Computed values

At the rev-vdW-DF2 level, ScGe2SbTe5 (P3m1) shows a cell volume V of 262.5 Å³ and a number of formula units Z of 1.
At the r²SCAN level, Ir3Rh (P4/mmm) shows a cell volume V (4 atoms) of 56.33 Å³ and a volume per atom of 14.08 Å³.
According to r2SCANh, PbTi7(CO3)16 (P-1) has a cell volume V of 836.6 Å³, a number of atoms in the cell of 72 and a volume per atom of 11.62 Å³.
At the rMS-RPBEl level, K2SbBr5 (C2) shows a cell volume V (16 atoms) of 808.0 Å³.
At the PET-OMat-S+D3(BJ) (machine-learned potential) level, YSc2InN4 (P2/m) shows a cell volume V (Z = 1) of 99.12 Å³.
According to PBE, cubic diamond (C) has a cell volume V of 45.58 Å³ and a number of atoms in the cell of 8.
At the r2SCAN+rVV10 level, GaGe4As (P3m1) shows a cell volume V of 135.8 Å³ and a number of formula units Z of 1.
According to r²SCAN, Cu2Hg2In2TeS5 (P1) has a cell volume V (12 atoms) of 290.4 Å³.
According to rev-vdW-DF2, TiNbCN (P4/mmm) has a cell volume V (Z = 1) of 41.64 Å³.
According to r²SCAN, ZnSe (R3m) has a cell volume V (hexagonal axes, 24 atoms) of 545.9 Å³ and a volume per atom of 22.74 Å³.
At the PBEsol level, hexagonal close-packed Ru shows a cell volume V (2 atoms) of 26.60 Å³ and a volume per atom of 13.30 Å³.
According to LDA, GeBi4Te7 (P-3m1) has a cell volume V of 378.6 Å³ and a number of atoms in the cell of 12.
At the r²SCAN level, AlV3O9 (C2/c) shows a cell volume V (52 atoms) of 756.1 Å³.
According to r²SCAN, ZrPtZn5 (P4/mmm) has a cell volume V of 116.5 Å³ and a number of formula units Z of 1.
At the SevenNet-l3i5 (machine-learned potential) level, Co6NiSn2Si2 (P3m1) shows a cell volume V of 143.3 Å³ and a number of atoms in the cell of 11.
At the r²SCAN level, CoAg2Al2 (Imm2) shows a cell volume V (10 atoms) of 148.2 Å³ and a volume per atom of 14.82 Å³.